{"formula": "NiBa", "sg": "Cmcm", "xc": "DFT (r2SCAN)", "density [g/cc]": 4.86, "cohesive energy (E_coh) [eV per atom]": 3.27, "density of states at the Fermi level [per eV per atom]": 0.517}
{"formula": "α-sodium iridate", "xc": "PBE0", "local spin moment on Ir [μ_B]": 0.49, "measured": "ordered moment 0.22 μB (for Ir, zigzag order, neutron diffraction)"}
{"formula": "PuSe", "sg": "R-3m", "xc": "DFT (r2SCAN)", "orbital-resolved DOS at EF for Pu 6d (eV⁻¹ per Pu atom)": 0.086, "orbital-resolved DOS at EF for Pu 5f (eV⁻¹ per Pu atom)": 1.24, "orbital-resolved DOS at EF for Se 4p (eV⁻¹ per Se atom)": 0.062}
{"formula": "In3Al3P5Sb", "sg": "Cm", "case": "neutral P vacancy (site 4 of 5), 36-atom cell", "xc": "hybrid DFT (HSE06)", "remark": "doubtful", "total spin magnetic moment of the cell [μ_B]": 0.250, "maximum spin magnetic moment on a single atom [μ_B]": 0.028}
{"formula": "TaCr3Ag2S8", "sg": "Pmna", "xc": "DFT (r2SCAN)", "volume [Å³ per atom]": 19.3}
{"formula": "InGaZnO4 (IGZO)", "sg": "P2/m", "case": "pair made of an interstitial H atom and a missing In atom, alloy with ordered site occupancy", "xc": "PBE0", "remark": "v_In–H_i(+2) can rearrange into a lower defect; the host may rearrange around v_In–H_i(+2); the host may rearrange around v_In–H_i(+1)", "E(+1/+2) - E_VBM [eV]": 0.54}
{"formula": "BiIn3S6", "sg": "P21/m", "xc": "r2SCAN+rVV10", "percent expansion of the a axis for 1% volume expansion": 0.20, "Δb/b (%) per 1% ΔV/V": 0.13, "per cent change in c-axis length for a unit-cell volume change of 1 per cent": 0.32}
{"formula": "Mn2FeMoO6", "sg": "P1", "xc": "hybrid DFT (HSE06)", "theoretical direct gap Eg^dir [eV]": 1.29}
{"formula": "ZrNaRbCl6", "sg": "P-31c", "xc": "r2SCAN+rVV10 shifted to the HSE06 gap", "refractive index in the long-wavelength limit": 1.68, "ion-clamped dielectric constant": 2.81, "refractive index at a wavelength of 589 nm": 1.71, "zero-frequency electronic birefringence Δn(0)": 0.000, "refractive-index anisotropy at 589 nm": 0.001, "Abbe number Vd": 29}
{"formula": "(110)-oriented CuTa surface", "sg": "P4/nmm", "case": "7.9 Å slab", "xc": "HSE03", "remark": "doubtful: it includes the strain energy of another functional's geometry", "surface formation energy [J/m2]": 2.19}
{"formula": "Co2FeAl", "sg": "P4/mmm", "xc": "DFT (r2SCAN)", "g(EF) [per eV per atom]": 0.22}
{"formula": "Mg3HfZrTiN6", "sg": "C2", "xc": "DFT (LDA)", "theoretical band gap [eV]": 0.70}
{"formula": "WNb14Ta", "sg": "Cmmm", "xc": "DFT (r2SCAN)", "lightness (L*)": 78, "a* (CIELAB colour)": 1, "b*": -2, "CIELAB chroma C*": 2}
{"formula": "Mg2Pd2Pt4B", "sg": "I4/mmm", "xc": "DFT (r2SCAN)", "spectral reflectance R(λ) at 450 nm [%]": 58, "spectral reflectance R(λ) at 550 nm [%]": 63, "spectral reflectance R(λ) at 633 nm [%]": 68, "spectral reflectance R(λ) at 650 nm [%]": 68}
{"formula": "In4AgSc5", "sg": "P4/mmm", "xc": "DFT (r2SCAN)", "C_abs/V of a small sphere in water (400–700 nm) [μm²/μm³]": 17, "C_abs/V of a small sphere in water (700–1350 nm) [μm²/μm³]": 6.5}
{"formula": "ZrRh4Zn2Al", "sg": "P4/mmm", "xc": "DFT (r2SCAN)", "Tc with μ* = 0.10 [K]": 0.00, "Tc with μ* = 0.16 [K]": 0.00}